Calculated properties

r²SCAN gives MgRhPuO6 [P-31c] an electron effective mass of 5.90 electron masses.
optB88-vdW gives HfZrPtSe6 [Cm] (remark: doubtful) an electron effective mass of 1.87 electron masses.
r2SCAN+rVV10 predicts that C7H11NO4S [P-1] has an electron effective mass of 7.40 electron masses.
r2SCAN+rVV10 predicts that C6H4S4 [P-1] (remark: doubtful) has an electron effective mass of 2.70 electron masses.